DFT results

r2SCAN meta-GGA predicts that Na2ZrGe2O7 [P-1] has a C_V at 50 K of 40 J/(mol K), a C_V at 100 K of 107 J/(mol K), a C_V at 200 K of 188 J/(mol K), a C_V at 298 K of 229 J/(mol K), a C_V at 600 K of 276 J/(mol K) and a C_V at 1000 K of 290 J/(mol K).
r2SCAN meta-GGA predicts that monoclinic La3NiC4 [C2/m] has an energy above the convex hull of 6 meV per atom, an E_coh of 6.17 eV/atom, a density of states at the Fermi level of 0.54 per eV per atom, an unrenormalized Sommerfeld coefficient γ_0 of 10.24 mJ/(mol K²) and a crystal density of 6.29 g/cc.
r2SCAN meta-GGA gives SrTa2O6 [C2/m] a C_V at 50 K of 33.3 J/(mol K), a C_V at 100 K of 80.1 J/(mol K), a C_V at 200 K of 138.6 J/(mol K), a C_V at 298 K of 170.1 J/(mol K), a C_V at 600 K of 206.1 J/(mol K) and a C_V at 1000 K of 217.8 J/(mol K).
r2SCAN meta-GGA predicts that orthorhombic W5Al [Cmmm] has an energy above the convex hull of 96 meV per atom, an E_coh of 7.20 eV/atom, a density of states at the Fermi level of 0.42 per eV per atom, an unrenormalized Sommerfeld coefficient γ_0 of 5.94 mJ/(mol K²), a crystal density of 16.68 g/cc and a spin-orbit-corrected formation energy per atom of 0.045 eV/atom.
r2SCAN+rVV10 predicts that amorphous Hf14.3Si8.1Zr7.8Al3.7O66 (remark: a learned potential made the glass) has a S_vib at T = 300 K of 2.14 k_B per atom and a ZPVE of 78.8 meV per atom.
PBEsol+DMFT gives trigonal RuCu5Al4 [P3m1] an electronic specific heat coefficient of 14.42 mJ/(mol K²).
r2SCAN+rVV10 gives cubic Ba6Sn2NF [Fm-3m] an energy above the convex hull of 0.0 meV per atom, an E_coh of 3.95 eV/atom, a density of states at the Fermi level of 0.02 per eV per atom, an unrenormalized Sommerfeld coefficient γ_0 of 0.5 mJ/(mol K²), a crystal density of 5.48 g/cc and a spin-orbit-corrected formation energy per atom of -1.351 eV/atom.
PBEsol+DMFT predicts that monoclinic Ta10CoCu [C2/m] has an electronic specific heat coefficient of 26.29 mJ/(mol K²).
r2SCAN meta-GGA gives Y2CoSi [Amm2] an energy above the convex hull of 73 meV per atom, an E_coh of 4.91 eV/atom, a density of states at the Fermi level of 0.65 per eV per atom, an unrenormalized Sommerfeld coefficient γ_0 of 6.16 mJ/(mol K²) and a crystal density of 5.07 g/cc.
r2SCAN meta-GGA predicts that TaNi4Zn3 [P4/mmm] has an energy above the convex hull of 38 meV per atom, an E_coh of 4.11 eV/atom, a density of states at the Fermi level of 0.50 per eV per atom, an unrenormalized Sommerfeld coefficient γ_0 of 9.44 mJ/(mol K²), a crystal density of 10.42 g/cc and a spin-orbit-corrected formation energy per atom of -0.236 eV/atom.
r2SCAN meta-GGA gives monoclinic La8AuAl2 [C2/m] an energy above the convex hull of 34 meV per atom, an E_coh of 4.15 eV/atom, a density of states at the Fermi level of 0.83 per eV per atom, an unrenormalized Sommerfeld coefficient γ_0 of 21.6 mJ/(mol K²), a crystal density of 6.49 g/cc and a spin-orbit-corrected formation energy per atom of -0.332 eV/atom.
r2SCAN meta-GGA gives monoclinic TaW [C2/m] an energy above the convex hull of 32 meV per atom, an E_coh of 8.04 eV/atom, a density of states at the Fermi level of 0.64 per eV per atom, an unrenormalized Sommerfeld coefficient γ_0 of 3.04 mJ/(mol K²), a crystal density of 17.99 g/cc and a spin-orbit-corrected formation energy per atom of -0.072 eV/atom.